SevenNet-l3i5 (machine-learned potential) predicts that hexagonal TiMoCo6 [#187] has a unit cell volume of 92.15 Å³ and a number of atoms in the cell of 8.

r2SCAN+rVV10 gives TlOsOBr4 [C2/m] a unit cell volume (14 atoms) of 340.9 Å³.

PBE gives monoclinic Tb2Cr17B2 [#12] a unit cell volume (Z = 2) of 548.5 Å³.

PET-OMat-S (machine-learned potential) gives orthorhombic SbNO [#24] a unit cell volume of 247.0 Å³ and a number of formula units Z of 4.

r²SCAN predicts that tetragonal TaZnAl2 [#139] has a unit cell volume of 124.9 Å³, a number of atoms in the cell of 8 and a volume per atom of 15.61 Å³.

rSCAN gives hexagonal ZrCuSn [#194] a unit cell volume of 111.6 Å³, a number of formula units Z of 2 and a volume per atom of 18.60 Å³.

r²SCAN gives β-brass (CuZn) a unit cell volume (2 atoms) of 25.09 Å³ and a volume per atom of 12.55 Å³.

PBE0 predicts that yellow-phase CsPbI3 has a unit cell volume of 946.0 Å³ and a number of atoms in the cell of 20.